{"compound": "monoclinic AlCdCuSe₃", "space_group": "Cm, #8", "method": "GGA-PBEsol", "volume of the conventional unit cell [Å³]": 281.6, "number of atoms in the cell": 12}
{"compound": "rhombohedral sodium pentasulfide", "space_group": "R3̄, #148", "method": "r²SCAN", "unit cell volume (hexagonal axes, 126 atoms) [Å³]": 3554}
{"compound": "Zr3Se", "space_group": "Cmcm", "method": "MACE-MPA-0 (machine-learned potential)", "unit-cell volume (16 atoms) [Å³]": 330.9, "volume per atom [Å³]": 20.68}
{"compound": "Al3GaAsSb3", "space_group": "Pmm2", "method": "r²SCAN", "conventional cell volume [Å³]": 221.2, "number of formula units Z": 1}
{"compound": "monoclinic AgCuZn", "space_group": "C2/m, #12", "method": "r²SCAN", "conventional cell volume (12 atoms) [Å³]": 170.3}
{"compound": "rhombohedral PbSe₂Zn", "space_group": "R3m, #160", "method": "PET-MAD-S 1.6+D3(BJ) (machine-learned potential)", "unit cell volume (hexagonal axes, Z = 3) [Å³]": 345.6}
{"compound": "orthorhombic FH₂K₃", "space_group": "Immm, #71", "method": "r2SCAN+D3(BJ)", "unit cell volume (Z = 2) [Å³]": 245.4, "volume per atom [Å³]": 20.45}
{"compound": "β-CdP2", "space_group": "P43212", "method": "r²SCAN", "unit cell volume (Z = 8) [Å³]": 560.0, "volume per atom [Å³]": 23.34}
{"compound": "fcc niobium dihydride", "method": "r²SCAN", "volume of the unit cell [Å³]": 93.96, "number of atoms in the cell": 12}
{"compound": "tetragonal AmCuOSe", "space_group": "P4/nmm, #129", "method": "r²SCAN", "volume of the conventional unit cell (Z = 2) [Å³]": 137.4}
{"compound": "rhombohedral AlGePo", "space_group": "R3̄m, #166", "method": "r2SCAN+rVV10", "cell volume V (hexagonal axes, 18 atoms) [Å³]": 532.4}
{"compound": "tetragonal H₂Sr₂Te", "space_group": "I4/mmm, #139", "method": "r²SCAN", "unit cell volume [Å³]": 226.5, "number of formula units Z": 2}